Simulation summary

| Crystal | Symmetry | System | Theory | Result |
|---|---|---|---|---|
| Sc₂(SeO₃)₂(SeO₄) | No. 14 | C dopant on an O site (CO), Wyckoff position 4e at (0.27, 0.72, 0.88) | r2SCAN with HSE06 band edges | luminescence band width at 300 K for capture of an electron by the defect with charge -1 0.55 eV |
| barium calcium telluride BaCa₅Te₆ | No. 12 | interstitial Te (Teᵢ) | r2SCAN+rVV10 with HSE06 band edges | luminescence band width at 300 K for capture of an electron by the defect with charge +1 0.29 eV |